DFT results

* monoclinic IrSr2Ba3 (C2/c, No. 15): r2SCAN+rVV10 d ln μ/d ln V of the magnetic moment μ -0.62, bulk modulus 12.5 GPa
* Li2MnV(P2O7)2 (P1): r2SCAN+U electron DOS effective mass 12 m0, CB effective density of states at 300 K 1.1e+21 cm⁻³, CB1–CB2 separation within the CBM spin channel 1.14 eV, energy offset to the CBM of the other spin channel 2.26 eV, mh* 9.8 m0, hole DOS effective mass 5.4 m0